Simulation summary

* tetragonal NbP (space group I4$_{1}$md): LDA cell volume 122.9 Å³, number of atoms in the cell 8